Calculated properties

ScSbS₃ (P2₁/m), sulfur monovacancy by the study of a defect in HSE06 (with r2SCAN+rVV10's lattice and size correction) -> EA − E_VBM of the defect (HSE06) 1.05 eV, energy distance from the anion vacancy's deepest charge transition level to the closer band edge with the HSE06 hybrid functional 0.37 eV, HSE06 donor ionization energy 0.92 eV